Computed values

| crystal | symmetry | system | method | cubic anharmonic force as a percentage of the harmonic force at classical thermal displacements | percentage contribution of four-phonon processes to the scattering of heat-carrying phonons | percentage contribution of tunneling to thermal conductivity |
|---|---|---|---|---|---|---|
| BaY2Ge3O10 | P21/m | T/K = 300 | r²SCAN | 16 | 10 | 14 |
| MgAuF5 | P-1 | at 300 K | r²SCAN | 18 | 13 | 8 |
| ZnCr2Te4 | Fd-3m | at 600 K | r²SCAN+rVV10 | 26 | 12 | 4 |
| LuBiO3 | Pnma | T/K = 600 | r²SCAN | 24 | 16 | 21 |